Calculated properties

Compound, Space group, System, Theory, Remark, Result, experiment
hexagonal VB₂, -, +1.5% uniaxial deformation along [0001], DFT (LDA), without LO-TO splitting, highest-frequency Γ mode without LO–TO splitting 969 cm-1, -
AlNi₂Te, #129, (001) facet, r2SCAN+rVV10, -, surface energy 0.23 J/m2, -
Ag2GeO3, P212121, "(010) surface, ending in Ag over O and AgGe, from the bulk band edges", DFT (r2SCAN), -, surface ionization potential 6.12 eV, -
"crystalline AlTa/a-Al₂O₃ gate stack, with 4.5 O/nm² at the interface", -, -, r2SCAN with HSE06 band edges, a learned potential made the glass; doubtful, p-type barrier height 4.537 eV, -
BiCuYb, #186, -, DFT (r2SCAN), -, plasma frequency 1.77 eV; rms electron group velocity at E_F 4.03 ×10⁵ m/s; ρ·λ 66.5 ×10⁻¹⁶ Ω m²; smallest intraband plasma frequency 1.25 eV; ħω_p (max) 1.98 eV; ρλ product along the best axis 55.8 ×10⁻¹⁶ Ω m², -
PbNb₂O₆, #15, -, DFT (r2SCAN), -, average electron effective mass 2.02 mₑ, -
BaUSi2O8, Cmcm, -, DFT (r2SCAN), has imaginary modes, "ion-clamped dielectric constant 3.09; refractive index (RI) 1.76; n_max − n_min 0.046; reflectivity below the band gap 0.076; clamped-ion polarisability 17.6 Å³ per formula unit; ω_LO,max 1258 cm-1", -
Os₄Te₃Se₂S₃, #146, -, r2SCAN+rVV10, -, D_calc 10.64 g/cm^3; energy relative to the most stable decomposition products 66 meV/atom; E_coh per atom 4.97 eV atom⁻¹, -
BaMoF6, P-1, "(01-1) surface, ending in F over F, F and BaMo, from the bulk band edges", r2SCAN+U, -, surface electron affinity χ 4.92 eV, -
orthorhombic Cu₂CdSiSe₄(010)/cubic Mg₂Si(111) junction, -, -, r2SCAN+rVV10, -, work of separation W_sep 0.70 J/m2; shortest interatomic distance across the interface 2.19 Å; interface dipole (ID) 0.77 eV, -
WC-type MoC, -, +1% uniaxial deformation along [11̄00], DFT (r2SCAN), -, c lattice constant 2.814 Å; D_calc 8.620 g/cm^3; mean nearest-neighbour distance 2.194 Å; minimum first-shell distance around C 2.194 Å; longest C–neighbour distance in the first coordination sphere 2.202 Å; avg. transverse strain ε_T -0.200 %, "unstrained MoC (simple hexagonal, P-6m2): a = 2.9, c = 2.81 Å; unstrained MoC (γ, hexagonal, P-6m2): density 8.65 g/cm³"
Ga₂SbPAs₂, #156, -, PBEsol+D3, doubtful: it includes the strain energy of another functional's geometry, formation energy from the elements -0.07 eV atom⁻¹, -